Mn3O2(BO3) (space group P2/m, #10) | r²SCAN+U | energy above hull (E_hull) 1 meV per atom | volumetric mass density 4.57 g/cm^3
MnSn(PO4)2 (space group P2_1/m, #11) | r²SCAN+U | energy above hull (E_hull) 32 meV per atom | volumetric mass density 4.07 g/cm^3 | SOC-corrected formation energy -2.314 eV/atom
KNi2Te3 (space group P-3m1, #164) | r²SCAN+rVV10 | energy above hull (E_hull) 56 meV per atom | crystal binding energy relative to isolated atoms 3.46 eV/atom | volumetric mass density 5.50 g/cm^3 | SOC-corrected formation energy -0.414 eV/atom
La2BiF11 (space group Ibam, #72) | r2SCAN | energy above hull (E_hull) 93 meV per atom | crystal binding energy relative to isolated atoms 4.73 eV/atom | volumetric mass density 4.65 g/cm^3 | SOC-corrected formation energy -3.276 eV/atom